{"formula": "hexagonal GaKSi", "sg": "P-6m2, #187", "xc": "PBEsol", "conventional cell volume [Å³]": 79.78, "number of formula units Z": 1}
{"formula": "AlB2-type HfB2", "sg": "P6/mmm", "xc": "PBEsol", "unit cell volume [Å³]": 29.19, "number of atoms in the cell": 3, "volume per atom [Å³]": 9.731}
{"formula": "SrSnHf2O6", "sg": "R3", "xc": "PBEsol", "unit-cell volume (hexagonal axes, 30 atoms) [Å³]": 456.9, "volume per atom [Å³]": 15.23}
{"formula": "hexagonal InNb6Te8", "sg": "P-6, #174", "xc": "r²SCAN", "conventional cell volume (15 atoms) [Å³]": 371.7}
{"formula": "triclinic Hg4Mg2S2SeTe3", "sg": "P1, #1", "xc": "r²SCAN", "volume of the unit cell [Å³]": 362.2, "number of atoms in the cell": 12}
{"formula": "monoclinic Al2GeRu3", "sg": "P2/m, #10", "xc": "PET-MAD-S 1.6 (machine-learned potential)", "unit cell volume [Å³]": 79.73, "number of formula units Z": 1}
{"formula": "LaPd2GeSi", "sg": "I4mm", "xc": "PBEsol", "unit cell volume (10 atoms) [Å³]": 183.7}
{"formula": "orthorhombic Al4CuRh3", "sg": "Pmmm, #47", "xc": "PET-OMat-S (machine-learned potential)", "volume of the unit cell (Z = 1) [Å³]": 107.9}
{"formula": "monoclinic AlAs3GaIn2N", "sg": "Cm, #8", "xc": "HSE06", "conventional cell volume (Z = 2) [Å³]": 346.4, "volume per atom [Å³]": 21.65}
{"formula": "tetragonal CdS2Sn4Te3", "sg": "I4mm, #107", "xc": "PBEsol", "unit cell volume (20 atoms) [Å³]": 553.3}
{"formula": "Cu3Au-type Ni3Pt", "xc": "PBE", "cell volume [Å³]": 48.82, "number of atoms in the cell": 4}
{"formula": "rhombohedral STe4Zn5", "sg": "R3m, #160", "xc": "PET-OMat-S (machine-learned potential)", "volume of the conventional unit cell (hexagonal axes) [Å³]": 829.1, "number of formula units Z": 3, "volume per atom [Å³]": 27.64}